Calculated properties

Cu2Sb (P4/nmm, tetragonal) was studied in PBEsol+SOC, where its temperature coefficient of resistivity at 300 K equals 0.35 % per K, its 77 K resistivity equals 1.8 uOhm cm, its 300 K resistivity of a 8 nm line along the most conductive of the three axes equals 22 uOhm cm, its electronic mean free path λ at T = 300 K weighted by contribution to the current equals 13 nm, its Drude relaxation time at 300 K equals 12 fs and its electronic thermal conductivity from the Wiedemann–Franz law at 300 K equals 77 W/(m K).
NbO (Pm-3m, cubic) was studied in r2SCAN, where its temperature coefficient of resistivity at 300 K equals 0.39 % per K, its 77 K resistivity equals 2.1 uOhm cm, its 300 K resistivity of a 8 nm line along the most conductive of the three axes equals 35 uOhm cm, its electronic mean free path λ at T = 300 K weighted by contribution to the current equals 8.1 nm, its Drude relaxation time at 300 K equals 9.1 fs and its electronic thermal conductivity from the Wiedemann–Franz law at 300 K equals 40 W/(m K).
Within r2SCAN, Ti2Ag (I4/mmm) is found to have a temperature coefficient of resistivity at 300 K of 0.36 % per K, a 77 K resistivity of 3.6 uOhm cm, a 300 K resistivity of a 8 nm line along the most conductive of the three axes of 29 uOhm cm, an electronic mean free path λ at T = 300 K weighted by contribution to the current of 7.4 nm, a Drude relaxation time at 300 K of 14 fs and an electronic thermal conductivity from the Wiedemann–Franz law at 300 K of 33 W/(m K).
Ba3Al2Si2 (Immm, orthorhombic) was studied in r2SCAN, where its temperature coefficient of resistivity at 300 K equals 0.36 % per K, its 77 K resistivity equals 15 uOhm cm, its 300 K resistivity of a 8 nm line along the most conductive of the three axes equals 53 uOhm cm, its electronic mean free path λ at T = 300 K weighted by contribution to the current equals 5.2 nm, its Drude relaxation time at 300 K equals 12 fs and its electronic thermal conductivity from the Wiedemann–Franz law at 300 K equals 8.3 W/(m K).